Computed values

1. zircon thorium germanate: DFT (r2SCAN) Pugh ratio (K/G) 3.00, v_l 5.86 km/s, transverse acoustic velocity 2.82 km/s, v_m 3.17 km/s, Debye temp. 388 K, minimum lattice thermal conductivity 1.1 W m⁻¹ K⁻¹